Simulation summary

| crystal | space group | case | functional | remark | enthalpy relative to the P63/mmc phase [meV atom⁻¹] |
|---|---|---|---|---|---|
| GaMn3 | Pmm2, #25 | P = 4 GPa | BEEF-vdW | doubtful: it includes the strain energy of another functional's geometry | 83.39 |